Q: What does hybrid DFT (HSE06) give for C substituting for As complexed with C substituting for As in cubic BAs?
A: The total magnetisation (charge state 0) is 0 Bohr magnetons and the total magnetisation (charge state -2) is 0 Bohr magnetons.